Computed values

HgZrS₂ in P1̄
functional: rev-vdW-DF2
net magnetic moment μ: 0.00 Bohr magnetons per atom

CrGa₂ in P6/mmm
functional: HISS
net magnetic moment μ: 1.32 Bohr magnetons per atom

InSiS in P2/m
functional: r²SCAN+rVV10
net magnetic moment μ: 0.00 Bohr magnetons per atom

La₂Co₂AlC in Immm
functional: r2SCAN meta-GGA
net magnetic moment μ: 0.00 Bohr magnetons per atom

Ti₃ON₃ in I4̄3m
functional: r2SCAN meta-GGA
net magnetic moment μ: 0.00 Bohr magnetons per atom

Na3MgFe2(PO4)3 in C2/c
functional: r²SCAN+U
net magnetic moment μ: 0.00 Bohr magnetons per atom

ZrVBr6 in P-31m
functional: r²SCAN+U+rVV10
net magnetic moment μ: 0.00 Bohr magnetons per atom

Ti₄Fe₃Pd in P4/mmm
functional: r2SCAN meta-GGA
net magnetic moment μ: 0.19 Bohr magnetons per atom

Ti₂Ir₃Si₄ in Cmce
functional: r2SCAN meta-GGA
net magnetic moment μ: 0.00 Bohr magnetons per atom

Cu₃AlO₆ in P3̄m1
functional: r2SCAN meta-GGA
net magnetic moment μ: 0.00 Bohr magnetons per atom

UCoSiC in P4/nmm
functional: r2SCAN meta-GGA
net magnetic moment μ: 0.00 Bohr magnetons per atom

CaMnSiCO6 in R3
functional: DD-RSH-CAM
net magnetic moment μ: 0.50 Bohr magnetons per atom

EuAl₂Cl₈ in P2/c
functional: r²SCAN+rVV10
net magnetic moment μ: 0.64 Bohr magnetons per atom

Y₂CoNi₄Si₃ in P4̄m2, at a pressure of 6 GPa
functional: DFT-LDA
net magnetic moment μ: 0.16 Bohr magnetons per atom

KNdO₂ in R3̄m
functional: r²SCANh
remark: 4f moments left out
net magnetic moment μ: 0.00 Bohr magnetons per atom

Sc₁₂Co₅Ga in Immm
functional: r2SCAN meta-GGA
net magnetic moment μ: 0.00 Bohr magnetons per atom

Ca₃RhO₆ in R3̄
functional: r2SCAN meta-GGA
net magnetic moment μ: 0.00 Bohr magnetons per atom

MoCuAl₂ in P4/mmm
functional: WC
net magnetic moment μ: 0.08 Bohr magnetons per atom

WMn₄Al in F4̄3m
functional: r2SCAN meta-GGA
net magnetic moment μ: 0.00 Bohr magnetons per atom

ZrVGe in I4/mmm
functional: r2SCAN meta-GGA
net magnetic moment μ: 0.00 Bohr magnetons per atom

Nb₂O₂(SO₄)₃ in Pna2₁
functional: r²SCAN+rVV10
net magnetic moment μ: 0.00 Bohr magnetons per atom

Pt₂Bi₃Sb in R3̄
functional: r2SCAN meta-GGA
net magnetic moment μ: 0.00 Bohr magnetons per atom

Tl3Pt2Ir3Te10 in C2/m
functional: r2SCAN meta-GGA
net magnetic moment μ: 0.00 Bohr magnetons per atom

Ni₈N in Pmma
functional: r2SCAN meta-GGA
remark: the magnetic order is undecided
net magnetic moment μ: 0.00 Bohr magnetons per atom